Calculated properties

According to r2SCAN, the 193Ir Mössbauer resonance in GaIr4Si3Sr2 in No. 115 has a site-averaged isomer shift δIS (rel. to Ir metal) of 0.64 mm/s.
According to r2SCAN, the 193Ir Mössbauer resonance in Ga2Ir3Ni3 in No. 47 has a site-averaged isomer shift δIS (rel. to Ir metal) of -0.52 mm/s.